According to r2SCAN+U shifted to the HSE06 gap, NiIrF6 (space group R-3) has a refractive index at long wavelengths of 1.75, an electronic permittivity of 3.07, a refractive index at 589 nm of 1.93, a birefringence at long wavelengths of 0.033, a birefringence at 589 nm of 0.155 and an onset of direct absorption at 1 per μm of 2.15 eV.
According to r2SCAN shifted to the HSE06 gap, RbPdCr2O8 (space group P-3) has a refractive index at long wavelengths of 2.34, an electronic permittivity of 5.46, a refractive index at 589 nm of 2.78, a birefringence at long wavelengths of 0.222, a birefringence at 589 nm of 1.430 and an onset of direct absorption at 1 per μm of 1.79 eV.
According to r2SCAN+rVV10 shifted to the HSE06 gap, RaCl4 (space group C2/m) has a refractive index at long wavelengths of 2.03, an electronic permittivity of 4.10, a refractive index at 589 nm of 2.13, a birefringence at long wavelengths of 0.827, a birefringence at 589 nm of 1.031 and an onset of direct absorption at 1 per μm of 3.90 eV.
At the r2SCAN+rVV10 shifted to the HSE06 gap level, C24H16O4 (space group C2) shows a refractive index at long wavelengths of 1.88, an electronic permittivity of 3.54, a refractive index at 589 nm of 1.95, a birefringence at long wavelengths of 0.444, a birefringence at 589 nm of 0.524 and a Abbe number of 17.
According to r2SCAN shifted to the HSE06 gap, Np(SeO3)2 (space group P21/c) has a refractive index at long wavelengths of 1.95, an electronic permittivity of 3.79, a refractive index at 589 nm of 1.99, a birefringence at long wavelengths of 0.083, a birefringence at 589 nm of 0.090 and a Abbe number of 29.
At the r2SCAN shifted to the HSE06 gap level, FrTlF2 (space group C2/m) shows a refractive index at long wavelengths of 1.76, an electronic permittivity of 3.10, a refractive index at 589 nm of 1.80, a birefringence at long wavelengths of 0.016, a birefringence at 589 nm of 0.020 and a Abbe number of 28.
At the r2SCAN shifted to the HSE06 gap+SOC level, NaBiF4 (space group P4/mmm) shows a refractive index at long wavelengths of 1.68, an electronic permittivity of 2.84, a refractive index at 589 nm of 1.71, a birefringence at long wavelengths of 0.030, a birefringence at 589 nm of 0.033 and a Abbe number of 34.
According to r2SCAN+rVV10 shifted to the HSE06 gap, C16H12BrFO2S (space group P-1) has a refractive index at long wavelengths of 1.80, an electronic permittivity of 3.22, a refractive index at 589 nm of 1.84, a birefringence at long wavelengths of 0.235, a birefringence at 589 nm of 0.264 and a Abbe number of 23.
At the r2SCAN shifted to the HSE06 gap level, Ga2PoS4 (space group I4/m) shows a refractive index at long wavelengths of 2.58, an electronic permittivity of 6.67, a refractive index at 589 nm of 2.78, a birefringence at long wavelengths of 0.379, a birefringence at 589 nm of 0.516 and an onset of direct absorption at 1 per μm of 2.97 eV.
According to r2SCAN+U shifted to the HSE06 gap, Ca2Mn(BO3)2 (space group P-1) has a refractive index at long wavelengths of 1.77, an electronic permittivity of 3.12, a refractive index at 589 nm of 1.79, a birefringence at long wavelengths of 0.060, a birefringence at 589 nm of 0.062 and a Abbe number of 53.
At the r2SCAN+U+rVV10 shifted to the HSE06 gap level, Cs2MgMnBr6 (space group R-3m) shows a refractive index at long wavelengths of 1.83, an electronic permittivity of 3.35, a refractive index at 589 nm of 1.87, a birefringence at long wavelengths of 0.006, a birefringence at 589 nm of 0.006 and a Abbe number of 32.
According to r2SCAN+U shifted to the HSE06 gap, ZnFeNpO6 (space group P-31c) has a refractive index at long wavelengths of 2.47, an electronic permittivity of 6.09, a refractive index at 589 nm of 2.66, a birefringence at long wavelengths of 0.120, a birefringence at 589 nm of 0.155 and an onset of direct absorption at 1 per μm of 2.56 eV.
At the r2SCAN+U shifted to the HSE06 gap level, Cr3Ti4(PO4)6 (space group P-1) shows a refractive index at long wavelengths of 1.79, an electronic permittivity of 3.19, a refractive index at 589 nm of 1.82, a birefringence at long wavelengths of 0.050, a birefringence at 589 nm of 0.058 and an onset of direct absorption at 1 per μm of 3.21 eV.
At the r2SCAN shifted to the HSE06 gap level, AgSb3S5 (space group C2/m) shows a refractive index at long wavelengths of 3.95, an electronic permittivity of 15.6, a refractive index at 589 nm of 4.69, a birefringence at long wavelengths of 0.493, a birefringence at 589 nm of 0.897 and an onset of direct absorption at 1 per μm of 1.01 eV.
At the r2SCAN+rVV10 shifted to the HSE06 gap level, FrNi2Se3 (space group R-3m) shows a refractive index at long wavelengths of 3.33, an electronic permittivity of 11.1, a refractive index at 589 nm of 3.57, a birefringence at long wavelengths of 1.080, a birefringence at 589 nm of 1.164 and an onset of direct absorption at 1 per μm of 1.06 eV.
According to r2SCAN+rVV10 shifted to the HSE06 gap, C10H10Cl4OTi2 (space group P21/c) has a refractive index at long wavelengths of 1.86, an electronic permittivity of 3.45, a refractive index at 589 nm of 1.93, a birefringence at long wavelengths of 0.021, a birefringence at 589 nm of 0.029 and a Abbe number of 16.
At the r2SCAN+rVV10 shifted to the HSE06 gap level, C20H24F6N6O2Si (space group P-1) shows a refractive index at long wavelengths of 1.78, an electronic permittivity of 3.17, a refractive index at 589 nm of 1.85, a birefringence at long wavelengths of 0.492, a birefringence at 589 nm of 0.591 and a Abbe number of 14.
According to r2SCAN shifted to the HSE06 gap, CaZn2WN4 (space group Pmn21) has a refractive index at long wavelengths of 2.40, an electronic permittivity of 5.75, a refractive index at 589 nm of 2.50, a birefringence at long wavelengths of 0.016, a birefringence at 589 nm of 0.025 and a Abbe number of 18.
At the r2SCAN+rVV10 shifted to the HSE06 gap level, FrMgP (space group P4/nmm) shows a refractive index at long wavelengths of 2.59, an electronic permittivity of 6.69, a refractive index at 589 nm of 2.98, a birefringence at long wavelengths of 0.040, a birefringence at 589 nm of 0.115 and an onset of direct absorption at 1 per μm of 1.96 eV.
At the r2SCAN+U shifted to the HSE06 gap level, Gd3Fe4CmO12 (space group Pm) shows a refractive index at long wavelengths of 2.24, an electronic permittivity of 5.00, a refractive index at 589 nm of 2.32, a birefringence at long wavelengths of 0.036, a birefringence at 589 nm of 0.042 and a Abbe number of 19.
At the r2SCAN+rVV10 shifted to the HSE06 gap level, CsRbPbS2 (space group C2/m) shows a refractive index at long wavelengths of 2.10, an electronic permittivity of 4.39, a refractive index at 589 nm of 2.27, a birefringence at long wavelengths of 0.094, a birefringence at 589 nm of 0.362 and an onset of direct absorption at 1 per μm of 1.89 eV.
According to r2SCAN shifted to the HSE06 gap, CaCu2GeS4 (space group I-42m) has a refractive index at long wavelengths of 2.49, an electronic permittivity of 6.18, a refractive index at 589 nm of 2.67, a birefringence at long wavelengths of 0.055, a birefringence at 589 nm of 0.052 and an onset of direct absorption at 1 per μm of 2.66 eV.
At the r2SCAN+rVV10 shifted to the HSE06 gap level, Bi2Sn2Te5 (space group P-3m1) shows a refractive index at long wavelengths of 5.79, an electronic permittivity of 33.5, a refractive index at 589 nm of 4.87, a birefringence at long wavelengths of 0.284, a birefringence at 589 nm of 0.512 and an onset of direct absorption at 1 per μm of 0.79 eV.
At the r2SCAN+rVV10 shifted to the HSE06 gap level, Ba2MnTe3 (space group Pnma) shows a refractive index at long wavelengths of 2.51, an electronic permittivity of 6.31, a refractive index at 589 nm of 2.78, a birefringence at long wavelengths of 0.019, a birefringence at 589 nm of 0.030 and an onset of direct absorption at 1 per μm of 2.46 eV.